MnGa (I-4m2, No. 119) was studied in TASK (remark: not the ground state), where its D(E) averaged from about 0.4 eV below to about 0.4 eV above EF equals 0.482 states/eV per atom and its largest on-site spin moment equals 3.617 Bohr magnetons.

ScNbPd14 (P4/mmm) was studied in HSE06, where its D(E) averaged from about 0.4 eV below to about 0.4 eV above EF equals 0.592 states/eV per atom.

Within r2SCAN+rVV10, Sc2Cu3Al (P63/mmc, No. 194) is found to have a D(E) averaged from about 0.4 eV below to about 0.4 eV above EF of 0.646 states/eV per atom.

TaPtSi (Pnma, No. 62) was studied in r2SCAN, where its D(E) averaged from about 0.4 eV below to about 0.4 eV above EF equals 0.480 states/eV per atom.

ZrPt2Se4Te2 (P3m1, No. 156) was studied in rVV10, where its D(E) averaged from about 0.4 eV below to about 0.4 eV above EF equals 0.296 states/eV per atom.

A neutral Ga-site vacancy (V_Ga) (9-fold site) in CoGa5 (I4/mcm, No. 140) (periodic cell with 24 atoms) was studied in LDA, where its D(E) averaged from about 0.4 eV below to about 0.4 eV above EF equals 0.398 states/eV per atom.

Within rSCAN, ScMn4Al8 (I4/mmm, No. 139) is found to have a D(E) averaged from about 0.4 eV below to about 0.4 eV above EF of 0.579 states/eV per atom.

Within OFR2, Ta3Ru (Cmcm) is found to have a D(E) averaged from about 0.4 eV below to about 0.4 eV above EF of 0.578 states/eV per atom.

A neutral Al-site vacancy (V_Al) (13-fold site) in CoAl4 (I4/mmm, No. 139) (periodic cell with 25 atoms) was studied in HSEsol, where its D(E) averaged from about 0.4 eV below to about 0.4 eV above EF equals 0.300 states/eV per atom.

CoCrO4 (C2/c, No. 15) was studied in PBEsol (remark: doubtful: the moment doesn't fit the electron count, so bands are partly filled on this k-mesh), where its D(E) averaged from about 0.4 eV below to about 0.4 eV above EF equals 0.500 states/eV per atom, its degree of spin polarisation around EF equals 25.01 % and its largest on-site spin moment equals 0.393 Bohr magnetons.

Within LDA, HfSn2S2TeSe3 (Cm, No. 8) is found to have a D(E) averaged from about 0.4 eV below to about 0.4 eV above EF of 0.269 states/eV per atom.

PtIn5 (I4/mcm) was studied in PBEsol (remark: doubtful), where its D(E) averaged from about 0.4 eV below to about 0.4 eV above EF equals 0.263 states/eV per atom.

Within PBEsol, Hg replacing In (Hg_In) in blue gold (AuIn2) (site fraction 1/16) is found to have a D(E) averaged from about 0.4 eV below to about 0.4 eV above EF of 0.332 states/eV per atom.

Au4Ag3Cd2 (C2/m) was studied in r2SCAN+rVV10 (remark: doubtful), where its D(E) averaged from about 0.4 eV below to about 0.4 eV above EF equals 0.245 states/eV per atom.

Zr2FeRh (Cmmm, No. 65) was studied in r2SCAN, where its D(E) averaged from about 0.4 eV below to about 0.4 eV above EF equals 0.653 states/eV per atom, its degree of spin polarisation around EF equals 18.25 %, its highest Γ-point phonon frequency of the simulation cell equals 241.7 cm^-1 and its largest on-site spin moment equals 1.752 Bohr magnetons.

Within r2SCAN, ZrMnPt2 (Pmmm, No. 47) (remark: not the ground state) is found to have a D(E) averaged from about 0.4 eV below to about 0.4 eV above EF of 0.725 states/eV per atom and a largest on-site spin moment of 3.489 Bohr magnetons.

A neutral Mn antisite on the Y site in B2Mn2Y (I4/mmm) (25-atom host supercell) was studied in optB86b-vdW, where its D(E) averaged from about 0.4 eV below to about 0.4 eV above EF equals 0.747 states/eV per atom, its degree of spin polarisation around EF equals 7.96 %, its net magnetic moment of the simulation cell (spin only) equals 18.57 Bohr magnetons and its largest on-site spin moment equals 3.896 Bohr magnetons.

Within mBEEF, Cr2C (I4/mcm) is found to have a D(E) averaged from about 0.4 eV below to about 0.4 eV above EF of 0.801 states/eV per atom.

Br replacing S (Br_S) (next to 3 Ta) in Ta2Sn3S2Se8 (P3m1, No. 156) (site fraction 1/6) was studied in HSE03, where its D(E) averaged from about 0.4 eV below to about 0.4 eV above EF equals 0.260 states/eV per atom.

Se replacing P (Se_P) in Nb5B2P (I4/mcm, No. 140) (dopant: Se, 25%) was studied in MN15-L, where its D(E) averaged from about 0.4 eV below to about 0.4 eV above EF equals 0.299 states/eV per atom.

Within r2SCAN, TaMnRh6 (P4/mmm, No. 123) is found to have a D(E) averaged from about 0.4 eV below to about 0.4 eV above EF of 0.889 states/eV per atom, a degree of spin polarisation around EF of 13.68 % and a largest on-site spin moment of 3.939 Bohr magnetons.

Within PBEsol+D3(BJ), Mg2Au4AlGa (P-3m1) (1 + 1 superlattice) is found to have a D(E) averaged from about 0.4 eV below to about 0.4 eV above EF of 0.209 states/eV per atom.

Within PBEsol, neutral antisite Ta on the Cr sublattice (Ta_Cr) in TaMo2CrN2 (P4mm, No. 99) (periodic cell with 24 atoms) is found to have a D(E) averaged from about 0.4 eV below to about 0.4 eV above EF of 0.433 states/eV per atom, a degree of spin polarisation around EF of 17.65 %, a net magnetic moment of the simulation cell (spin only) of 4.923 Bohr magnetons and a largest on-site spin moment of 1.823 Bohr magnetons.

Within HISS, a neutral Ge vacancy in Yb2SnGe2 (P4/mbm) (30-atom cell) (remark: doubtful) is found to have a D(E) averaged from about 0.4 eV below to about 0.4 eV above EF of 0.317 states/eV per atom.